formula & space group & method & unit cell volume [Å³] & number of formula units Z & volume per atom [Å³] \\
\hline
MnNi6Ge6 & P6/mmm & DFT (PBE) & 172.5 & 1 & 13.27 \\